Crystal & Symmetry & System & Functional & Result \\
\hline
Co2Ni3Cu2 & I4mm & neutral Cu vacancy (next to 8 Cu and 4 Ni), 35-atom cell & r2SCAN+rVV10 & near-Fermi-level density of states (DOS, window half-width ≈ 0.4 eV) 0.817 states/eV per atom; electron spin polarization in an energy window around EF -64.10 %; net spin magnetic moment per cell 28.49 μB; max. atomic spin moment ms 1.986 μB \\
NbV2Pd6 & C2/m & - & r2SCAN meta-GGA & mean Bader basin volume V_Bader of Nb 12.8 Å³; mean Bader basin volume V_Bader of V 10.5 Å³; mean Bader basin volume V_Bader of Pd 17.1 Å³ \\